BiCu2F8 [I422]; DFT-HSE06; largest absolute integrated magnetization in any Cu atomic sphere 0.62 μ_B
BeZnSe2 [I-42d]; DFT-r2SCAN; enthalpy of formation -0.88 eV per atom